Simulation summary

ordered AlP0.2As0.4Sb0.4 (Imm2, no. 44) / GGA-PBEsol / volume of the unit cell: 493.9 Å³ / number of atoms in the cell: 20
MoReS3Se (P3m1, no. 156) / PBE+D3(BJ) / volume of the conventional unit cell: 106.7 Å³ / number of atoms in the cell: 6 / volume per atom: 17.78 Å³
YHSe (P-6m2, no. 187) / r2SCAN+rVV10 / unit cell volume (Z = 1): 49.47 Å³
CSi2 (Fddd, no. 70) / PET-OMat-S (machine-learned potential) / volume of the unit cell (Z = 8): 317.5 Å³ / volume per atom: 13.23 Å³
Pt6Ag2B (Fm-3m, no. 225) / GGA-PBEsol / unit cell volume: 527.5 Å³ / number of atoms in the cell: 36
Sb2TeO6 (Cmce, no. 64) / GGA-PBEsol / unit-cell volume: 474.3 Å³ / number of formula units Z: 4 / volume per atom: 13.17 Å³
SbAs (R3m) / rev-vdW-DF2 / unit-cell volume (hexagonal axes, 6 atoms): 158.0 Å³ / volume per atom: 26.33 Å³
V2CuGa (P4/mmm) / PET-OMat-S (machine-learned potential) / volume of the unit cell: 53.06 Å³ / number of atoms in the cell: 4 / volume per atom: 13.26 Å³
FeNiB2 (Amm2, no. 38) / PET-OMat-S (machine-learned potential) / unit cell volume: 63.61 Å³ / number of formula units Z: 2 / volume per atom: 7.952 Å³
Mg2SnSiP4 (I-4, no. 82) / r2SCAN meta-GGA / conventional cell volume: 366.2 Å³ / number of formula units Z: 2
delafossite silver aluminate (R-3m, no. 166) / PET-OMat-S (machine-learned potential) / cell volume (hexagonal axes): 136.3 Å³ / number of atoms in the cell: 12
RaSi4O9 (P321, no. 150) / HSE06 hybrid DFT / cell volume V (42 atoms): 504.4 Å³
Be2FeRuSi2 (Amm2, no. 38) / GGA-PBEsol (remark: doubtful: it relaxed to a cell whose proportions differ from the given one's by over 8%) / conventional cell volume: 124.3 Å³ / number of formula units Z: 2 / volume per atom: 10.36 Å³
BaSr2CaAu (P4/mmm) / r2SCAN meta-GGA / volume of the conventional unit cell: 230.5 Å³ / number of atoms in the cell: 5
Au3In3BiSb2 (P3m1) / PET-MAD-S 1.6 (machine-learned potential) / volume of the conventional unit cell: 230.4 Å³ / number of atoms in the cell: 9 / volume per atom: 25.60 Å³
Ta2Ti2CN (P-3m1, no. 164) / r2SCAN meta-GGA / volume of the conventional unit cell: 78.62 Å³ / number of atoms in the cell: 6
Pd8Cd5Au3Bi2 (Cm, no. 8) / MACE-MPA-0 (machine-learned potential) / unit-cell volume (Z = 2): 664.5 Å³ / volume per atom: 18.46 Å³
Ba3LaZr2Ti2N8 (Cm, no. 8) / r2SCAN meta-GGA / cell volume: 529.9 Å³ / number of formula units Z: 2 / volume per atom: 16.56 Å³
Ca5Ag4Zn (P4/mmm, no. 123) / GGA-PBEsol / unit cell volume: 240.1 Å³ / number of formula units Z: 1
Ti4Ge2N3 (P-3m1) / r2SCAN meta-GGA / unit cell volume (9 atoms): 105.9 Å³
MgSc2In (P4/mmm, no. 123) / r2SCAN meta-GGA / unit cell volume (Z = 1): 89.72 Å³
ScMg3TiSb4 (Pm, no. 6) / r2SCAN+rVV10 / unit cell volume (18 atoms): 448.9 Å³ / volume per atom: 24.94 Å³
zinc blende gallium antimonide / GGA-PBE / volume of the unit cell: 240.3 Å³ / number of formula units Z: 4 / volume per atom: 30.04 Å³
ScIrTe (F-43m) / HSE06 hybrid DFT / unit cell volume (12 atoms): 247.4 Å³
Cs6OTe2 (P-3m1) / SevenNet-l3i5 (machine-learned potential) / unit cell volume: 394.2 Å³ / number of formula units Z: 1 / volume per atom: 43.80 Å³
tantalum oxytrifluoride (I4/m, no. 87) / r2SCAN+rVV10 / volume of the unit cell (40 atoms): 532.4 Å³
TaCrMo2N4 (P-6m2) / GGA-PBEsol / volume of the conventional unit cell: 76.53 Å³ / number of atoms in the cell: 8 / volume per atom: 9.566 Å³
Zr4GaSi (I422, no. 97) / GGA-PBEsol / cell volume V (12 atoms): 231.2 Å³
Li2NiAl (F-43m, no. 216) / GGA-PBEsol / unit cell volume (Z = 4): 200.8 Å³ / volume per atom: 12.55 Å³
Ir2MoO6 (P312, no. 149) / r2SCAN meta-GGA / volume of the unit cell (Z = 1): 95.67 Å³
tricopper silicide (P-6m2, no. 187) / GGA-PBEsol / volume of the unit cell (Z = 1): 47.55 Å³ / volume per atom: 11.89 Å³
SnGeSe4 (I-4, no. 82) / MS2 / unit cell volume: 366.0 Å³ / number of formula units Z: 2